MgV2O2F8 (C2/m) was studied in r2SCAN and r2SCAN+rVV10, where its highest polar longitudinal frequency equals 1144 cm-1.

Ti2V3C4 (C2/m) was studied in r2SCAN, where its elastic constant (C46) equals -15.8 GPa.

Ti4S5O (C2) was studied in PBEsol, where its mean distance from O to its 4 nearest neighbours equals 2.090 Å and its mean distance from S to its 4 nearest neighbours equals 2.422 Å.

LiSrGaN2 (C2/m) (site: Sr2) was studied in r2SCAN+U ΔSCF, scaled to measurement, where its energy of Ce³⁺'s lowest 4f-5d absorption equals 2.30 eV and its energy of Ce³⁺'s 5d-4f emission equals 2.05 eV.

Within r2SCAN with HSE06 band edges, N replacing Se (N_{Se}) in Mg3SeS2 (Immm) (at the allowed chemical potentials that minimize its formation energy) (remark: further charges may be stable) is found to have a formation energy with Fermi level in mid gap of 1.26 eV.

Fe3Co2 (I4/mmm) was studied in r2SCAN, where its states at the Fermi level equals 0.34 per eV per atom.

Within r2SCAN, BaCrIO6 (P312) is found to have a mean electron effective mass of 1.10 m_e.

Ba3Sr2Si2N6 (C2/c) (temperature: 300 K) was studied in r2SCAN, where its frequency below which heat is carried in 100 nm grains (50%) equals 58 cm-1 and its frequency below which heat is carried in 100 nm grains (90%) equals 255 cm-1.